PET-MAD-S 1.6 (machine-learned potential) gives YN (P-6m2) a cell volume V of 29.39 Å³, a number of atoms in the cell of 2 and a volume per atom of 14.70 Å³.
r²SCAN gives monoclinic FeRhSe4 (iron rhodium selenide) (P21/c) a unit cell volume of 220.8 Å³, a number of formula units Z of 2 and a volume per atom of 18.40 Å³.
r2SCAN+rVV10 predicts that monoclinic OPt2S5Si2 (Cm) has a conventional cell volume of 390.7 Å³ and a number of atoms in the cell of 20.
PBE gives rock-salt CaTe a volume of the unit cell of 262.0 Å³ and a number of atoms in the cell of 8.
r²SCAN gives hexagonal intermetallic La3CoGa3Sn2 (P-62m) a volume of the unit cell (9 atoms) of 219.0 Å³.
r²SCAN gives YAl4N5 (I4/m) a cell volume V of 194.7 Å³ and a number of atoms in the cell of 20.
r2SCAN+rVV10 gives trigonal MgO6Sb2 (P-31m) a unit-cell volume (Z = 1) of 103.6 Å³ and a volume per atom of 11.51 Å³.
r2SCAN+rVV10 gives monoclinic RbTlTe5 (rubidium thallium telluride) (Cm) a unit cell volume of 515.1 Å³ and a number of atoms in the cell of 14.
AM05 gives orthorhombic Cu6GaSb (copper gallium antimonide) (Pmm2) a unit cell volume of 105.4 Å³ and a number of formula units Z of 1.
optB88-vdW gives hexagonal Cr2GaC (chromium gallium carbide) (P63/mmc) a unit cell volume of 89.84 Å³ and a number of formula units Z of 2.
PBEsol predicts that rhombohedral Ca4ClIN2 (R-3m) has a unit cell volume (hexagonal axes) of 487.2 Å³ and a number of atoms in the cell of 24.
HSE06 predicts that tetragonal GeLi2S4Sr (I-42m) has a unit cell volume of 336.2 Å³ and a number of atoms in the cell of 16.
r²SCAN predicts that monoclinic Al3BN4 (Cm) has a conventional cell volume of 148.5 Å³ and a number of atoms in the cell of 16.
vdW-DF2 gives rhombohedral intermetallic Hf3Fe4Ga (R-3m) a volume of the conventional unit cell (hexagonal axes) of 369.4 Å³ and a number of formula units Z of 3.
BEEF-vdW predicts that tetragonal intermetallic LaY2Cu (P4mm) has a unit-cell volume (4 atoms) of 114.8 Å³.
r2SCAN+SOC predicts that hexagonal intermetallic TiW2 (P63/mmc) has a unit cell volume of 206.1 Å³, a number of atoms in the cell of 12 and a volume per atom of 17.18 Å³.
r2SCAN+rVV10 predicts that Ge2Te3 (P-31m) has a conventional cell volume of 295.4 Å³, a number of atoms in the cell of 10 and a volume per atom of 29.54 Å³.
PBEsol predicts that hexagonal TaN (tantalum nitride) (P63/mmc) has a unit cell volume (Z = 2) of 42.49 Å³.
r²SCAN gives Na3Cu3N2 (R32) a cell volume (hexagonal axes) of 403.0 Å³, a number of atoms in the cell of 24 and a volume per atom of 16.79 Å³.
LDA gives tetragonal Cl4CsGeRb (I4mm) a cell volume V of 420.6 Å³ and a number of atoms in the cell of 14.
r2SCAN+rVV10 gives hexagonal Cs3In2Br9 (cesium indium bromide) (P63/mmc) a conventional cell volume of 973.0 Å³ and a number of formula units Z of 2.
LAK predicts that cubic intermetallic YHg (Pm-3m) has a conventional cell volume (Z = 1) of 53.60 Å³ and a volume per atom of 26.80 Å³.
r²SCAN predicts that orthorhombic InLiSSe (I212121) has a volume of the conventional unit cell of 391.9 Å³, a number of atoms in the cell of 16 and a volume per atom of 24.49 Å³.
r2SCAN+SOC predicts that fergusonite LuNbO4 has a unit cell volume of 284.3 Å³, a number of atoms in the cell of 24 and a volume per atom of 11.85 Å³.
PBEsol predicts that orthorhombic intermetallic Mo2Ru5Cu (Amm2) has a unit cell volume of 216.9 Å³ and a number of formula units Z of 2.
r2SCAN+rVV10 gives PbEuTe2 (P4/mmm) a volume of the conventional unit cell (Z = 1) of 138.5 Å³.
PBEsol gives Ba2TbNbO6 (I4/m) a unit cell volume (Z = 2) of 297.9 Å³ and a volume per atom of 14.90 Å³.
r2SCAN-L gives CaAgTe2 (P4/mmm) a unit cell volume of 116.1 Å³ and a number of formula units Z of 1.
PBEsol predicts that hexagonal MnVC2 (manganese vanadium carbide) (P-6m2) has a cell volume V of 32.98 Å³ and a number of formula units Z of 1.
LDA gives cubic Al3InN4 (aluminum indium nitride) (P-43m) a volume of the conventional unit cell of 90.46 Å³ and a number of formula units Z of 1.
SevenNet-0 (machine-learned potential) gives orthorhombic WMoC2 (tungsten molybdenum carbide) (Pmm2) a unit cell volume of 42.19 Å³, a number of formula units Z of 1 and a volume per atom of 10.55 Å³.
r²SCAN gives orthorhombic intermetallic Pr3Co3Ga (Cmcm) a unit cell volume of 597.8 Å³ and a number of formula units Z of 4.